Computed values

phonons alone in PBEsol, at 300 K gives ScRh6SiP3 (P-6) an electron MFP at 300 K of 2.5 nm.